Computed values

NaCaTlPb (space group F-43m) by r²SCAN -> formation energy -0.4 eV per atom